## CsAcF4 (space group P4/mmm)
DFT (r2SCAN) results
rate of change of the band gap with pressure: 110 meV/GPa
theoretical hydrostatic deformation potential of the gap (dE_g/dlnV): -5.53 eV
theoretical change in the smallest direct energy gap per unit volumetric strain: -4.57 eV
bulk modulus: 50.3 GPa

## V4MnFe2 (space group I4/mmm), double counting: fixed, bands: r2scan, kelvin: 600
r2SCAN+DMFT at 600 K with a fixed double counting, paramagnetic results
paramagnetic DMFT band gap: 0.0 eV
max. long-lived local moment m$_{z}$ (DMFT, PM phase): 0.84 μB
largest DMFT instantaneous local moment m$_{inst}$ along the spin quantisation axis: 1.91 μB

## C$_{16}$H$_{8}$I$_{2}$N$_{2}$O$_{2}$ (space group P2$_{1}$/c)
r2SCAN + spin-orbit coupling results
hole-band spin splitting: 0.00 meV
coefficient α of the SOC-induced valence-band spin splitting: 0.00 eV Å
conduction-band spin splitting Δ$_{c}$: 0.00 meV
conduction-band spin-splitting coefficient α: 0.00 eV Å

## MgCo$_{4}$In (space group F-43m)
DFT (r2SCAN) results
N(E$_{F}$): 0.86 per eV per atom

## Sb$_{2}$GaN$_{2}$As (space group P3m1), in the In$_{2}$GaN$_{2}$As lattice
PET-OMat-S (machine-learned potential) results
frequency of the lowest Γ-point optical mode (negative values denote imaginary frequencies): 29.54 cm^-1

## trigonal AlPO$_{4}$(10-10)/hexagonal AlN(11-20)
r2SCAN+rVV10 results
shortest interfacial contact distance: 1.87 Å

## Ba$_{2}$ZrTaO$_{6}$(1 1 0) surface (space group Fm-3m), terminated by a half-occupied layer of O, with Ba$_{2}$ZrTaO$_{2}$ beneath
DFT (r2SCAN) results
mean tensile surface stress (τ$_{11}$ + τ$_{22}$)/2: -0.6 N/m

## YPd$_{7}$Si$_{2}$(1 0 0) surface (space group I4/mmm), 8.0 Å thick layer
hybrid DFT (HSE06) results
remark: doubtful: it includes the strain energy of another functional's geometry
surface energy per unit area: 1.5 J/m2

## PbCdSSe (space group C2/m)
hybrid DFT (HSE06) results
theoretical minimum vertical band gap: 1.543 eV

## defect zinc-blende Si$_{3}$P$_{4}$, Si$_\text{P}$ defect
r2SCAN with HSE06 band edges results
unpaired electron number in the q = +1 state: 0.00
unpaired electron number in the q = 0 state: 1

## BaSiO3 (space group R-3m), K on Ba's site, site 6c at 0 0 0.21
r2SCAN with HSE06 band edges results
remark: further charges may be stable
trap level E$_{t}$ − E$_{v}$ (0/−): 0.91 eV
trap depth E$_{c}$ − E$_{t}$ (0/−): 4.40 eV

## (32̄1̄2) Sr₆BiAlB₆O₁₈ surface (space group R3̄, #148), terminated by half a layer of O over O, half a layer of O and O, from the bulk band edges
DFT (r2SCAN) results
surface ionization potential: 5.9 eV

## AgTaO$_{3}$ (space group R-3c), Ti$_\text{Ta}$ defect, at the chemical potentials of the host's decomposition phases
r2SCAN with HSE06 band edges results
remark: further charges may be stable
formation energy in the -1 charge state with the Fermi level at the valence band maximum: 1.79 eV
formation energy in the -2 charge state with the Fermi level at the valence band maximum: 5.07 eV

## Ca4Ag3Zn (space group Pmm2)
DFT (r2SCAN) results
Re(ε) at 633 nm: -10
imaginary dielectric function ε$_{2}$(633 nm): 10

## Ca$_{2}$Pt$_{2}$InGe$_{3}$ (space group Cm)
DFT (r2SCAN) results
L*: 74
CIELAB a*: -2
yellowness (b*): 0.00
chroma C*: 2

## Ca2PdAuP2 (space group P-6m2)
DFT (r2SCAN) results
EFG tensor eigenvalue V$_{zz}$ for Ca: -0.33 ×10²¹ V/m²
electric field gradient asymmetry η at the calcium nucleus: 0.00
unsigned quadrupole coupling constant (QCC) of Ca: 0.330 MHz
highest nuclear quadrupole resonance frequency of calcium: 0.071 MHz